Calculated properties

half-Heusler MgPtSb in F4̄3m by PBE -> conventional cell volume (Z = 4) 256.1 Å³
C₁₃H₁₄BN₃O in P1 by r2SCAN+rVV10 -> conventional cell volume (32 atoms) 308.2 Å³
PdCuGa2 in Fm-3m by PET-OMAD-S (machine-learned potential) -> conventional cell volume (Z = 4) 221.2 Å³
Cu in Fm-3m by PBEsol -> conventional cell volume (4 atoms) 45.78 Å³, volume per atom 11.45 Å³
Lu2CdO4 in Fd-3m by r²SCAN -> conventional cell volume (56 atoms) 818.7 Å³
Ge3ZnS4 in R-3m by HSE06 -> conventional cell volume (hexagonal axes) 452.9 Å³, number of atoms in the cell 24
V₃Si in P4/mmm by BEEF-vdW -> conventional cell volume 52.70 Å³, number of atoms in the cell 4, volume per atom 13.17 Å³
LiNpO₂(PO₄) in P1̄ by r2SCAN+U -> conventional cell volume (18 atoms) 240.1 Å³
ZnIn₂SnO₆ in R3 by r²SCAN -> conventional cell volume (hexagonal axes) 361.2 Å³, number of formula units Z 3, volume per atom 12.04 Å³
PbBiF5 in C2/c by r²SCAN -> conventional cell volume 588.5 Å³, number of atoms in the cell 28
HfTiAs in I4/mmm by SCAN+rVV10 -> conventional cell volume (Z = 4) 202.9 Å³, volume per atom 16.91 Å³
AgPO2 in Pm by r2SCAN+D3(BJ) -> conventional cell volume (Z = 1) 59.87 Å³
In₂Ga₈As₉P in P1 by r2SCAN+rVV10 -> conventional cell volume 464.8 Å³, number of formula units Z 1, volume per atom 23.24 Å³
SnGeSi6 in Cm by r2SCAN+rVV10 -> conventional cell volume 350.1 Å³, number of atoms in the cell 16
Pd(IO₃)₂ in Pbca by HSE06+D3 -> conventional cell volume (Z = 4) 517.3 Å³, volume per atom 14.37 Å³
ScFe₅ in P6/mmm by MACE-MPA-0 (machine-learned potential) -> conventional cell volume 81.55 Å³, number of atoms in the cell 6
Fe₈Pt in I4/mmm by PBEsol -> conventional cell volume 209.9 Å³, number of formula units Z 2
HfSnWGeO₈ in Imm2 by vdW-DF-cx -> conventional cell volume 294.5 Å³, number of atoms in the cell 24
MnNiSb₂ in P3̄m1 by PBEsol (remark: not the ground state) -> conventional cell volume (Z = 1) 70.83 Å³
ZrTi₂PtSi₄ in Pm by PBE -> conventional cell volume (Z = 1) 125.0 Å³
BiInWSe₅ in P1 by r2SCAN+rVV10 -> conventional cell volume 1024 Å³, number of atoms in the cell 40, volume per atom 25.59 Å³
FeTa₂Te₆ in C2/m by r2SCAN+rVV10 -> conventional cell volume 950.8 Å³, number of atoms in the cell 36, volume per atom 26.41 Å³
VPt₅ in P4/mmm by PBEsol -> conventional cell volume 87.85 Å³, number of atoms in the cell 6
FeCu4Al5 in P4/mmm by r²SCAN -> conventional cell volume (10 atoms) 126.5 Å³
TiTe in P6̄m2 by vdW-DF2 -> conventional cell volume 47.39 Å³, number of atoms in the cell 2, volume per atom 23.70 Å³
Zn₂SSe in R3m by Stillinger-Weber (force field) -> conventional cell volume (hexagonal axes) 257.1 Å³, number of formula units Z 3
Ba₃Au₂O₆ in I4/mmm by PBEsol -> conventional cell volume 363.8 Å³, number of atoms in the cell 22, volume per atom 16.54 Å³
BiSnO₂F in P2₁/m by r²SCAN -> conventional cell volume (Z = 2) 170.4 Å³
SrAl₂O₄ in Pnma by r²SCAN -> conventional cell volume 284.2 Å³, number of atoms in the cell 28, volume per atom 10.15 Å³
BaAlGaPo₄ in I222 by HSE06 -> conventional cell volume (Z = 2) 534.4 Å³
La₂AlSe₅ in P2₁/m by r2SCAN+rVV10 -> conventional cell volume 1735 Å³, number of atoms in the cell 64
UVC₂ in Pnma by PET-OMat-S (machine-learned potential) -> conventional cell volume (Z = 4) 190.8 Å³